DFT results

Sr2PdAl6 (space group No. 164) was studied in DFT (r2SCAN), where its resistivity times mean free path along worst axis equals 18.4 ×10⁻¹⁶ Ω m².